{"compound": "LiMn3S6", "space_group": "C2/m", "method": "r2SCAN meta-GGA", "mean atomic volume [Å³ per atom]": 19}
{"compound": "monoclinic CaAl2TiO6", "space_group": "No. 15", "method": "r2SCAN meta-GGA", "mean atomic volume [Å³ per atom]": 12}
{"compound": "NaLiPuBr6", "space_group": "P-31c", "method": "r2SCAN+U", "mean atomic volume [Å³ per atom]": 31}
{"compound": "tetragonal CuThNTe", "space_group": "No. 129", "method": "r2SCAN meta-GGA", "mean atomic volume [Å³ per atom]": 20}